Simulation summary

1. ScHf4Ti2N8 (scandium hafnium titanium nitride) (C2/m), He_i center: DFT-r2SCAN change of the cell's net moment with one He atom added 0.00 μB
2. Ni2PtGa3 intermetallic (Cmmm), He_i center: DFT-r2SCAN change of the cell's net moment with one He atom added 0.00 μB